Simulation summary

Within DFT (r2SCAN), tetragonal Ti2PdPtCu2Al2 (space group P-4m2, no. 115) is found to have an average Bader charge of Ti of 1.47 e, an average Bader charge of Pd of -2.05 e, an average Bader charge of Pt of -2.62 e, an average Bader charge of Cu of -0.70 e and an average Bader charge of Al of 1.57 e.
Within DFT (r2SCAN), triclinic In2AlGaSe6 (space group P1, no. 1) is found to have a mean atomic volume of 27.5 Å^3/atom.
Within DFT (r2SCAN), rhombohedral NiAgZn2 (space group R-3m, no. 166) is found to have a plasma frequency of 6.83 eV, a Fermi velocity vF (rms) of 7.81 ×10⁵ m/s, a product of electrical resistivity ρ and carrier mean free path λ of 8.84 ×10⁻¹⁶ Ω m², a lowest plasma frequency ωp of 6.39 eV, a highest plasma frequency ωp in any direction of 7.62 eV and a ρ0λ along the best axis of 8.68 ×10⁻¹⁶ Ω m².
Within r2SCAN+U, monoclinic BaCaCrF7 (space group P2/c, no. 13) (at 300 K) is found to have a lattice heat conductivity of 1.3 W m-1 K-1, a lattice thermal conductivity κ_pure of isotopically pure material of 1.3 W m-1 K-1, a lattice thermal conductivity of a polycrystal with 100 nm grains of 1.2 W m-1 K-1, a lattice thermal diffusivity of 0.52 mm²/s, a CV of 2.52 MJ/(m³ K) and a heat-capacity-weighted anharmonic phonon linewidth as a percentage of frequency of 4.1.
Within DFT (r2SCAN), monoclinic Sr3P14(010) surface (space group P21/c, no. 14) (terminated by half a plane of SrP2, with P beneath) is found to have an energy of occupied surface states above the valence band maximum of 0.19 eV and a mean tensile surface stress (τ11 + τ22)/2 of -0.1 N/m.
As measured, Mg2SiO4 (forsterite, Pnma) has a density of 3.22 g/cm³ (specific gravity). Mg2SiO4 (space group Cmc21) was studied in DFT (r2SCAN), where its E_above_hull equals 208 meV atom⁻¹, its E_coh equals 5.65 eV/atom and its ρ equals 3.85 g/cc.
orthorhombic Y12Cu5In (space group Immm, no. 71) was studied in DFT (r2SCAN), where its interband ε2 at 3 eV equals 8.3 and its interband ε2 at 5 eV equals 5.4.
Within r2SCAN+rVV10, amorphous Ge0.21As0.09Se0.7 (remark: a learned potential made the glass) is found to have a mass density of 4.146 g/cc, a Young's modulus (Y) of 13.201 GPa, an average coordination number Z of 2.510, an average nearest-neighbor bond length of 2.386 Å and a ΔE_form of -0.134 eV/atom.